crystal	space group	case	method	remark	result
Ba3Sc4O9	R-3	ε_biax = +1.5% in the (11-20) plane	r2SCAN	-	ε_⊥ (normal to the (11-20) plane) -0.846 %
ScCl (scandium monochloride)	R-3m	-	r²SCAN+rVV10	-	Sc-site V_zz -1.74 ×10²¹ V/m²; electric field gradient asymmetry η at the scandium nucleus 0.00; absolute value of the nuclear quadrupole coupling constant of scandium 9.23 MHz; highest pure quadrupole resonance frequency of scandium 1.98 MHz; Cl-site V_zz 0.72 ×10²¹ V/m²; electric field gradient asymmetry η at the chlorine nucleus 0.00
Pb (001)/Ti2N (101)	-	-	r²SCAN+rVV10	-	ideal work of separation (W_sep) 1.89 J/m²; min(W_sep, 2γ_metal) 0.93 J/m²; wetting angle 0 °; interface spacing 1.98 angstrom
ZrAl2Ge	I4/mmm	-	r2SCAN	-	N(E_F) 0.40 per eV per atom
half-Heusler ScAuSn	F-43m	conduction-band electrons	r²SCAN with spin–orbit coupling	The undoped crystal's own electrons and holes change the coefficient by 10 μV/K or more up to 10¹⁹ per cm³ at 300 K, up to 10²⁰ at 600 K and up to 10²⁰ at 900 K, and the second set's often at heavier doping and lower temperature too. Those values hang on the gap, and on giving electrons and holes the same relaxation time. r2SCAN usually makes a gap too narrow. HSE06 gives these bands a gap of 0.17 eV	Seebeck coefficient (1e+18 cm⁻³ doping, 600 K) -29 μV K⁻¹; Seebeck coefficient (1e+19 cm⁻³ doping, 600 K) -56 μV K⁻¹; Seebeck coefficient (1e+20 cm⁻³ doping, 600 K) -182 μV K⁻¹; Seebeck coefficient (1e+21 cm⁻³ doping, 600 K) -86 μV K⁻¹
K2Ho2US6	C2/m	-	r²SCAN+rVV10	-	net moment of the non-4f electrons 0.00 μB per formula unit
SrHfP2	R3m	-	r2SCAN	-	interband contribution to ε_2 at 0.5 eV 0.14; interband contribution to ε_2 at 0.75 eV 3.2; interband contribution to ε_2 at 1 eV 6.9; interband contribution to ε_2 at 1.25 eV 14; interband contribution to ε_2 at 1.5 eV 19; interband contribution to ε_2 at 2 eV 14
YbP2N4	Cc	-	r2SCAN	-	convex hull distance ΔE_hull 0.0 meV/atom; cohesive energy E_c 4.92 eV/atom; density 5.99 g/cm³; SOC-corrected formation energy -0.919 eV/atom
Ba3BeO4	R-3c	-	r2SCAN	-	magnetic moment per atom 0.00 μB/atom
CdZn2Te3	Cc	Te on Zn's site, site 4a at 0.0 0.42 0.0	r²SCAN+rVV10 with HSE06 band edges	-	(2+/+) level relative to the valence band maximum 0.17 eV; (2+/+) level's depth below the conduction band minimum 1.84 eV; (+/0) level relative to the valence band maximum 0.59 eV; (+/0) level's depth below the conduction band minimum 1.43 eV; (0/-) level relative to the valence band maximum 1.33 eV; (0/-) level's depth below the conduction band minimum 0.68 eV
GaAl2N3	Cc	Ga antisite on the Al site (Ga_Al), 4a site (0, 0.25, 0.5), most favorable growth conditions for the defect	r²SCAN with HSE06 band edges	-	formation energy at the VBM for charge state 0 0.05 eV
La4CuIn12	Im-3m	-	r2SCAN	-	plasma frequency ω_p 3.70 eV; √⟨v_F²⟩ 5.24 ×10⁵ m/s; resistivity–mean free path product (ρλ) 21.2 ×10⁻¹⁶ Ω m²
MgCoCrS4	Imma	-	r2SCAN	without LO-TO splitting	top zone-centre optical mode 408 cm-1
YCrO4F	C2/m	conduction-band electrons	r²SCAN with spin–orbit coupling	-	Seebeck coefficient (1e+18 cm⁻³ doping, 900 K) -769 μV K⁻¹; Seebeck coefficient (1e+19 cm⁻³ doping, 900 K) -571 μV K⁻¹; Seebeck coefficient (1e+20 cm⁻³ doping, 900 K) -374 μV K⁻¹; Seebeck coefficient (1e+21 cm⁻³ doping, 900 K) -189 μV K⁻¹
YAl3Ge3	P63/mmc	-	r2SCAN	-	density 4.22 g/cm³; signed distance to the hull of all other phases (positive above) 31 meV/atom; cohesive energy E_c 4.11 eV/atom; total DOS at the Fermi energy 0.12 per eV per atom
Li5Nb6O18	P1	-	HSE06	-	calculated E_g 2.31 eV
AgTiPS5	P-1	-	r²SCAN+rVV10	-	shear modulus μ 10.4 GPa; Young's modulus (Y) 26.8 GPa; Poisson's ratio 0.29; density 3.20 g/cm³; bulk modulus −V(∂P/∂V) 18.9 GPa; universal anisotropy index A^U 3.0
Cd2SnSiAs4	I-4	holes	r²SCAN with spin–orbit coupling	The undoped crystal's own electrons and holes change the coefficient by 10 μV/K or more up to 10¹⁸ per cm³ at 600 K and up to 10¹⁹ at 900 K, and the second set's often at heavier doping and lower temperature too. Those values hang on the gap, and on giving electrons and holes the same relaxation time. r2SCAN usually makes a gap too narrow. HSE06 gives these bands a gap of 0.89 eV	maximum PF/τ at room temperature with a Seebeck coefficient of at least 100 μV/K in magnitude 9.6 ×10¹⁰ W/(m K² s)
Ir2TiSn	I4/mmm	-	r2SCAN	-	shear modulus μ 101 GPa; Young's modulus (Y) 265 GPa; Poisson's ratio 0.31; density 14.5 g/cm³; bulk modulus −V(∂P/∂V) 237 GPa; universal anisotropy index A^U 0.59
SrZn2O3	Immm	N on O's site, site 4j at 0.5 0 0.2	r²SCAN with HSE06 band edges	-	(3+/+) level's depth below the conduction band minimum 2.69 eV; (+/0) level relative to the valence band maximum 0.65 eV; (+/0) level's depth below the conduction band minimum 2.33 eV; (0/-) level relative to the valence band maximum 1.26 eV; (0/-) level's depth below the conduction band minimum 1.72 eV
SrBi(BO3)2	C2/c	-	r2SCAN	-	Sr-site V_zz -2.99 ×10²¹ V/m²; electric field gradient asymmetry η at the strontium nucleus 0.50; absolute value of the nuclear quadrupole coupling constant of strontium 22.0 MHz; highest pure quadrupole resonance frequency of strontium 3.60 MHz; Bi-site V_zz 3.93 ×10²¹ V/m²; electric field gradient asymmetry η at the bismuth nucleus 0.92
MoNi3Ag4	R3m	-	r2SCAN	-	electronic density of states near the Fermi level (within about 0.2 eV) 0.741 states/eV per atom; spin polarization around the Fermi energy -37.63 %; maximum spin magnetic moment on a single atom 0.812 μ_B
Cs2CeNdS4	P-3m1	-	r²SCAN+rVV10	4f levels left out	convex hull distance ΔE_hull 1 meV/atom; density 4.53 g/cm³; net magnetic moment excluding Nd 4f moments 1 μB per formula unit
NiMnSe2	P-3m1	(10-10) surface, ending in Se over NiMn, from the bulk band edges	HSE06	-	surface electron affinity (EA) 4.56 eV